With DFT (r2SCAN), we obtain for Ca3ZnO4 (Pmn21) an electron density of states mass of 0.43 m_e, an effective density of conduction states at 300 K of 7e+18 per cm³, a distance to the next conduction band of 1.80 eV, a hole mass of 2.2 m_e, a hole density of states mass of 11 m_e and an effective density of valence states at 300 K of 8.7e+20 per cm³.
Calculations on Ga2Hf2O7 (C2/m) with evGW0@PBEsol yield a calculated band gap of 4.7 eV.